First-principles data

compound; symmetry; functional; remark; result
MnF5; P21; r2SCAN+rVV10; -; V/N 12 Å3/atom
amorphous Co85P15; -; r2SCAN; a learned potential made the glass; "mass density (ρ) 8.343 g/cm^3; mean coordination number ⟨r⟩ 12.23; mean nearest-neighbour bond distance 2.486 Å; E_form -0.044 eV/atom"